First-principles data

potassium uranium plutonium oxide (K$_{4}$UPu$_{3}$O$_{12}$) (space group Immm) by r2SCAN shifted to the HSE06 gap -> computed onset energy in excess of the band gap E$_{g}$ 0.04 eV, photon energy at which the direct absorption coefficient reaches 10 μm⁻¹ 2.59 eV, direct absorption coefficient at 589 nm 0.00 per μm, ideal solar conversion efficiency of a 0.5 micron thick PV cell without phonon-assisted absorption 17.5 %
copper chromium sulfide (Cu$_{2}$CrS$_{4}$) (space group P$\bar{4}$2m) by r2SCAN+rVV10 shifted to the HSE06 gap -> computed onset energy in excess of the band gap E$_{g}$ 0.58 eV, photon energy at which the direct absorption coefficient reaches 10 μm⁻¹ 1.93 eV, direct absorption coefficient at 589 nm 24 per μm, ideal solar conversion efficiency of a 0.5 micron thick PV cell without phonon-assisted absorption 16.6 %
potassium copper plutonium bromide (KCuPuBr$_{5}$) (space group C2/c) by r2SCAN+rVV10 shifted to the HSE06 gap -> computed onset energy in excess of the band gap E$_{g}$ 0.07 eV, photon energy at which the direct absorption coefficient reaches 10 μm⁻¹ 2.85 eV, direct absorption coefficient at 589 nm 0.00 per μm, ideal solar conversion efficiency of a 0.5 micron thick PV cell without phonon-assisted absorption 7.3 %
ZnInGaTe3S (space group P1) by r2SCAN+rVV10 shifted to the HSE06 gap -> computed onset energy in excess of the band gap E$_{g}$ 0.13 eV, photon energy at which the direct absorption coefficient reaches 10 μm⁻¹ 2.67 eV, direct absorption coefficient at 589 nm 1.8 per μm, ideal solar conversion efficiency of a 0.5 micron thick PV cell without phonon-assisted absorption 20.7 %
CrKRb$_{2}$OF$_{5}$ (space group Fmm2) by r2SCAN+U shifted to the HSE06 gap -> computed onset energy in excess of the band gap E$_{g}$ 0.15 eV, photon energy at which the direct absorption coefficient reaches 10 μm⁻¹ 4.92 eV, direct absorption coefficient at 589 nm 0.00 per μm, ideal solar conversion efficiency of a 0.5 micron thick PV cell without phonon-assisted absorption 2.2 %
InAg$_{2}$BS$_{4}$ (space group I$\bar{4}$) by r2SCAN shifted to the HSE06 gap -> computed onset energy in excess of the band gap E$_{g}$ 0.32 eV, photon energy at which the direct absorption coefficient reaches 10 μm⁻¹ 3.27 eV, direct absorption coefficient at 589 nm 0.00 per μm, ideal solar conversion efficiency of a 0.5 micron thick PV cell without phonon-assisted absorption 11.4 %
lithium bismuth ruthenium oxide (LiBi$_{2}$RuO$_{6}$) (space group P2$_{1}$/c) by r2SCAN shifted to the HSE06 gap -> computed onset energy in excess of the band gap E$_{g}$ 0.09 eV, photon energy at which the direct absorption coefficient reaches 10 μm⁻¹ 1.86 eV, direct absorption coefficient at 589 nm 28 per μm, ideal solar conversion efficiency of a 0.5 micron thick PV cell without phonon-assisted absorption 28.1 %
NbCu$_{3}$Te$_{3}$S (space group R3m) by r2SCAN+rVV10 shifted to the HSE06 gap -> computed onset energy in excess of the band gap E$_{g}$ 0.81 eV, photon energy at which the direct absorption coefficient reaches 10 μm⁻¹ 2.49 eV, direct absorption coefficient at 589 nm 0.00 per μm, ideal solar conversion efficiency of a 0.5 micron thick PV cell without phonon-assisted absorption 10.5 %
rubidium copper hydride (RbCuH$_{2}$) (space group Fddd) by r2SCAN shifted to the HSE06 gap -> computed onset energy in excess of the band gap E$_{g}$ 0.04 eV, photon energy at which the direct absorption coefficient reaches 10 μm⁻¹ 3.01 eV, direct absorption coefficient at 589 nm 0.00 per μm, ideal solar conversion efficiency of a 0.5 micron thick PV cell without phonon-assisted absorption 11.5 %
potassium palladium sulfide (K$_{2}$Pd$_{3}$S$_{4}$) (space group Fddd) by r2SCAN shifted to the HSE06 gap -> computed onset energy in excess of the band gap E$_{g}$ 0.10 eV, photon energy at which the direct absorption coefficient reaches 10 μm⁻¹ 2.43 eV, direct absorption coefficient at 589 nm 0.00 per μm, ideal solar conversion efficiency of a 0.5 micron thick PV cell without phonon-assisted absorption 15.5 %
Pb2TeS (space group R-3m) by r2SCAN shifted to the HSE06 gap + SOC -> computed onset energy in excess of the band gap E$_{g}$ 0.03 eV, photon energy at which the direct absorption coefficient reaches 10 μm⁻¹ 1.20 eV, direct absorption coefficient at 589 nm 61 per μm, ideal solar conversion efficiency of a 0.5 micron thick PV cell without phonon-assisted absorption 3.8 %
C$_{10}$H$_{8}$I$_{3}$N$_{2}$Sb (space group P$\bar{1}$) by r2SCAN+rVV10 shifted to the HSE06 gap -> computed onset energy in excess of the band gap E$_{g}$ 0.15 eV, photon energy at which the direct absorption coefficient reaches 10 μm⁻¹ 3.34 eV, direct absorption coefficient at 589 nm 0.00 per μm, ideal solar conversion efficiency of a 0.5 micron thick PV cell without phonon-assisted absorption 12.9 %
neodymium indium sulfide (Nd$_{3}$InS$_{6}$) (space group Pnnm) by r2SCAN shifted to the HSE06 gap (remark: 4f levels left out) -> computed onset energy in excess of the band gap E$_{g}$ 0.57 eV, photon energy at which the direct absorption coefficient reaches 10 μm⁻¹ 3.30 eV, direct absorption coefficient at 589 nm 0.41 per μm, ideal solar conversion efficiency of a 0.5 micron thick PV cell without phonon-assisted absorption 14.3 %
SbAsTe$_{3}$ (space group C2/m) by r2SCAN+rVV10 shifted to the HSE06 gap -> computed onset energy in excess of the band gap E$_{g}$ 0.16 eV, photon energy at which the direct absorption coefficient reaches 10 μm⁻¹ 1.00 eV, direct absorption coefficient at 589 nm 84 per μm, ideal solar conversion efficiency of a 0.5 micron thick PV cell without phonon-assisted absorption 13.1 %
Rb2AgInCl6 (space group R-3) by r2SCAN+rVV10 shifted to the HSE06 gap -> computed onset energy in excess of the band gap E$_{g}$ 0.62 eV, photon energy at which the direct absorption coefficient reaches 10 μm⁻¹ 4.28 eV, direct absorption coefficient at 589 nm 0.00 per μm, ideal solar conversion efficiency of a 0.5 micron thick PV cell without phonon-assisted absorption 3.5 %
barium silver hafnium sulfide (BaAg$_{2}$HfS$_{4}$) (space group I222) by r2SCAN+rVV10 shifted to the HSE06 gap -> computed onset energy in excess of the band gap E$_{g}$ 0.43 eV, photon energy at which the direct absorption coefficient reaches 10 μm⁻¹ 3.22 eV, direct absorption coefficient at 589 nm 0.00 per μm, ideal solar conversion efficiency of a 0.5 micron thick PV cell without phonon-assisted absorption 13.1 %
magnesium cadmium telluride (Mg$_{2}$CdTe$_{3}$) (space group Cc) by r2SCAN+rVV10 shifted to the HSE06 gap -> computed onset energy in excess of the band gap E$_{g}$ 0.03 eV, photon energy at which the direct absorption coefficient reaches 10 μm⁻¹ 3.54 eV, direct absorption coefficient at 589 nm 0.00 per μm, ideal solar conversion efficiency of a 0.5 micron thick PV cell without phonon-assisted absorption 7.9 %
lead bismuth sulfide (Pb$_{3}$Bi$_{2}$S$_{6}$) (space group C2/m) by r2SCAN+rVV10 shifted to the HSE06 gap -> computed onset energy in excess of the band gap E$_{g}$ 0.59 eV, photon energy at which the direct absorption coefficient reaches 10 μm⁻¹ 2.12 eV, direct absorption coefficient at 589 nm 9.6 per μm, ideal solar conversion efficiency of a 0.5 micron thick PV cell without phonon-assisted absorption 18.6 %
Mn3O2F4 (space group Pmn21) by r2SCAN+U shifted to the HSE06 gap -> computed onset energy in excess of the band gap E$_{g}$ 0.03 eV, photon energy at which the direct absorption coefficient reaches 10 μm⁻¹ 1.45 eV, direct absorption coefficient at 589 nm 19 per μm, ideal solar conversion efficiency of a 0.5 micron thick PV cell without phonon-assisted absorption 31.9 %
magnesium molybdenum oxide (Mg$_{4}$Mo$_{2}$O$_{9}$) (space group C2/c) by r2SCAN+U shifted to the HSE06 gap -> computed onset energy in excess of the band gap E$_{g}$ 0.08 eV, photon energy at which the direct absorption coefficient reaches 10 μm⁻¹ 2.09 eV, direct absorption coefficient at 589 nm 11 per μm, ideal solar conversion efficiency of a 0.5 micron thick PV cell without phonon-assisted absorption 17.6 %
sodium protactinium bromide (NaPaBr$_{4}$) (space group C2/m) by r2SCAN+rVV10 shifted to the HSE06 gap -> computed onset energy in excess of the band gap E$_{g}$ 0.02 eV, photon energy at which the direct absorption coefficient reaches 10 μm⁻¹ 1.67 eV, direct absorption coefficient at 589 nm 0.58 per μm, ideal solar conversion efficiency of a 0.5 micron thick PV cell without phonon-assisted absorption 29.8 %
HgAg$_{2}$GeTe$_{3}$Se (space group Cm) by r2SCAN+rVV10 shifted to the HSE06 gap -> computed onset energy in excess of the band gap E$_{g}$ 0.04 eV, photon energy at which the direct absorption coefficient reaches 10 μm⁻¹ 1.41 eV, direct absorption coefficient at 589 nm 27 per μm, ideal solar conversion efficiency of a 0.5 micron thick PV cell without phonon-assisted absorption 15.3 %
RbAgRuBr6 (space group C2) by r2SCAN+rVV10 shifted to the HSE06 gap -> computed onset energy in excess of the band gap E$_{g}$ 0.05 eV, photon energy at which the direct absorption coefficient reaches 10 μm⁻¹ 1.51 eV, direct absorption coefficient at 589 nm 2.0 per μm, ideal solar conversion efficiency of a 0.5 micron thick PV cell without phonon-assisted absorption 30.2 %
yttrium zirconium oxide (YZrO$_{3}$) (space group C2) by r2SCAN shifted to the HSE06 gap -> computed onset energy in excess of the band gap E$_{g}$ 0.06 eV, photon energy at which the direct absorption coefficient reaches 10 μm⁻¹ 1.45 eV, direct absorption coefficient at 589 nm 14 per μm, ideal solar conversion efficiency of a 0.5 micron thick PV cell without phonon-assisted absorption 31.1 %
sodium europium magnesium antimonide (Na$_{2}$EuMgSb$_{2}$) (space group Pmc2$_{1}$) by r2SCAN+rVV10 shifted to the HSE06 gap -> computed onset energy in excess of the band gap E$_{g}$ 0.03 eV, photon energy at which the direct absorption coefficient reaches 10 μm⁻¹ 1.81 eV, direct absorption coefficient at 589 nm 8.0 per μm, ideal solar conversion efficiency of a 0.5 micron thick PV cell without phonon-assisted absorption 30.3 %
BaErCuSe3 (space group Cmcm) by r2SCAN+rVV10 shifted to the HSE06 gap (remark: 4f levels left out) -> computed onset energy in excess of the band gap E$_{g}$ 0.76 eV, photon energy at which the direct absorption coefficient reaches 10 μm⁻¹ 3.64 eV, direct absorption coefficient at 589 nm 0.022 per μm, ideal solar conversion efficiency of a 0.5 micron thick PV cell without phonon-assisted absorption 9.1 %
calcium yttrium copper sulfide (CaYCuS$_{3}$) (space group Cmcm) by r2SCAN shifted to the HSE06 gap -> computed onset energy in excess of the band gap E$_{g}$ 0.70 eV, photon energy at which the direct absorption coefficient reaches 10 μm⁻¹ 3.98 eV, direct absorption coefficient at 589 nm 0.00 per μm, ideal solar conversion efficiency of a 0.5 micron thick PV cell without phonon-assisted absorption 5.9 %
AsTe (space group C2) by r2SCAN+rVV10 shifted to the HSE06 gap -> computed onset energy in excess of the band gap E$_{g}$ 0.32 eV, photon energy at which the direct absorption coefficient reaches 10 μm⁻¹ 1.61 eV, ideal solar conversion efficiency of a 0.5 micron thick PV cell without phonon-assisted absorption 23.6 %
PbGd$_{2}$At$_{2}$ (space group P$\bar{3}$m1) by r2SCAN+rVV10 shifted to the HSE06 gap -> computed onset energy in excess of the band gap E$_{g}$ 0.50 eV, photon energy at which the direct absorption coefficient reaches 10 μm⁻¹ 0.90 eV, direct absorption coefficient at 589 nm 20 per μm, ideal solar conversion efficiency of a 0.5 micron thick PV cell without phonon-assisted absorption 4.7 %
Ca$_{4}$Sb$_{2}$S (space group I$\bar{4}$2d) by r2SCAN+rVV10 shifted to the HSE06 gap -> computed onset energy in excess of the band gap E$_{g}$ 0.27 eV, photon energy at which the direct absorption coefficient reaches 10 μm⁻¹ 2.32 eV, direct absorption coefficient at 589 nm 2.5 per μm, ideal solar conversion efficiency of a 0.5 micron thick PV cell without phonon-assisted absorption 19.9 %
Sr2HfVO6 (space group C2/m) by r2SCAN+U shifted to the HSE06 gap -> computed onset energy in excess of the band gap E$_{g}$ 0.14 eV, photon energy at which the direct absorption coefficient reaches 10 μm⁻¹ 4.32 eV, direct absorption coefficient at 589 nm 0.00 per μm, ideal solar conversion efficiency of a 0.5 micron thick PV cell without phonon-assisted absorption 8.4 %
lead lutetium copper sulfide (PbLuCuS$_{3}$) (space group Cmcm) by r2SCAN shifted to the HSE06 gap -> computed onset energy in excess of the band gap E$_{g}$ 0.36 eV, photon energy at which the direct absorption coefficient reaches 10 μm⁻¹ 3.18 eV, direct absorption coefficient at 589 nm 0.00 per μm, ideal solar conversion efficiency of a 0.5 micron thick PV cell without phonon-assisted absorption 7.6 %